DFT results

Formula  Space group  System  Functional  Remark  Result
Cr3C2  Pnma  -  BLYP  -  Cr spin moment 0.00 Bohr magnetons; C spin moment 0.00 Bohr magnetons
Rb2KYCl6  P21/c  -  r2SCAN+SOC  -  valence-band spin-splitting energy 0.00 meV; linear-in-k valence-band spin-splitting parameter 0.00 eV Å; conduction-band spin splitting 0.00 meV; linear spin-splitting coefficient of the conduction band 0.00 eV Å
antiperovskite SnYb₃O  -  (1 1 1) facet, outermost layer Yb₃Sn, subsurface O  r²SCAN  -  workfunction 3.4 eV
Ti₅Ba₆OS₁₅  C222₁  -  r²SCAN  -  Ba 5p orbital occupancy per atom 6.0; barium 5p band centre (filled states only, valence band top at zero) -12.24 eV; Ti 3d orbital occupancy per atom 2.5; titanium 3d band centre (filled states only, valence band top at zero) -2.74 eV; O 2p orbital occupancy per atom 4.8; oxygen 2p band centre (filled states only, valence band top at zero) -4.24 eV
NbMoRh2Al4  P-4m2  -  PBEsol  -  frequency of the lowest Γ-point optical mode (negative values denote imaginary frequencies) 97.16 cm⁻¹
CdAsP  Pna2₁  -  r2SCAN+rVV10  -  magnetization M 0.0 Bohr magnetons per atom
Ta₃SeCl₇  P3m1  -  r2SCAN+rVV10 shifted to the HSE06 gap  -  theoretical offset of the absorption onset above the band gap 0.00 eV; direct absorption edge (α = 10 μm⁻¹) 1.80 eV; absorption coefficient at 589 nm from direct transitions 8.0 per μm; ideal solar cell efficiency η (thickness L = 0.5 μm, direct absorption) 27.0 %
RbFeH₂P₂O₆  P6₃mc  -  r2SCAN+U  -  energy separation to the next valence band of the same spin 0.00 eV
PtK₂SeS  C2/c  -  r²SCAN  -  density ρ 4.968 g/cc; average nearest-neighbor distance 2.751 Å; cell length a 10.27 Å; unit cell dimension b 7.277 Å; c 7.377 Å; β (conventional cell) 111.3 °
magnesium sulfate  Cmcm  holes  HSE06+SOC  -  Seebeck coefficient α for a doping density of 1e+18/cm³ at 300 K 659 uV/K; Seebeck coefficient α for a doping density of 1e+19/cm³ at 300 K 462 uV/K; Seebeck coefficient α for a doping density of 1e+20/cm³ at 300 K 277 uV/K; Seebeck coefficient α for a doping density of 1e+21/cm³ at 300 K 129 uV/K
AgGaSn  Imm2  -  r²SCAN  -  g(EF) 0.27 per eV per atom
CsPbC₂O₆  C2/c  -  r²SCAN  -  Cs 5p orbital occupancy per atom 6.0; occupied Cs 5p band center relative to the Fermi level -6.53 eV; Pb 6s orbital occupancy per atom 1.7; occupied Pb 6s band center relative to the Fermi level -5.83 eV; Pb 6p orbital occupancy per atom 0.9; occupied Pb 6p band center relative to the Fermi level -5.36 eV
Sn₂PdFeNb₂  I4̄2d  electrons  r2SCAN+SOC  The undoped crystal's own electrons and holes change the coefficient by 10 μV/K or more up to 10¹⁸ per cm³ at 600 K and up to 10¹⁹ at 900 K, and the second set's often at heavier doping and lower temperature too. Those values hang on the gap, and on giving electrons and holes the same relaxation time. HSE06 gives these bands a gap of 0.81 eV  peak thermoelectric power factor per relaxation time at 300 K for a thermopower magnitude of 100 μV/K or more 13 ×10¹⁰ W/(m K² s)
Sn₂Ir₂Mg  P3̄m1  (101̄0) facet, 11.6 Å slab  r²SCAN  -  theoretical band-gap energy 0.0 eV
Ni2Te  Cmcm  -  r2SCAN+rVV10  -  V/N 17 Å³ per atom
yttrium orthovanadate  I4₁/amd  electrons  PBEsol on HSE06 bands  -  maximum phonon energy 120 meV
amorphous Si₀.₉₄B₀.₀₆O₀.₂₅₁N₁.₁₄₆  -  -  r²SCAN  a learned potential made the glass  static k value 7.640
Y3InGe  Fmm2  -  r²SCAN  -  E_f -0.8 eV/atom
Rh (001)/corundum-type Al₂O₃ (0001) stack  -  -  r2SCAN+rVV10  this method failed a lab check: a work of adhesion's change between two substrates  work of separation W_sep 1.41 J m⁻²; work of adhesion Wad (at most 2γ_metal) 1.41 J m⁻²; wetting angle θ 123 °
Cr₄Mo₅V  P4/mmm  -  r²SCAN  -  ε2^inter(0.5 eV) 39; ε2^inter(0.75 eV) 39; ε2^inter(1 eV) 59; ε2^inter(1.25 eV) 45; ε2^inter(1.5 eV) 38; ε2^inter(2 eV) 34
Bi₂NaSbO₆  R3  -  r²SCAN  -  mean Na Bader volume 7.6 Å3; mean Bi Bader volume 19.3 Å3; mean Sb Bader volume 9.3 Å3; mean O Bader volume 14.5 Å3
ZrTl₂Br₆  C2/m  -  r²SCAN  -  E_f -1.5 eV/atom
VSiP  C2/m  -  r²SCAN  -  abs. cross section per particle volume (small sphere in water, 400–700 nm) 6.0 μm²/μm³; abs. cross section per particle volume (small sphere in water, 700–1350 nm) 1.7 μm²/μm³
InAuS₂  Ibam  -  r2SCAN and r2SCAN+rVV10  -  highest polar LO phonon frequency 334 cm⁻¹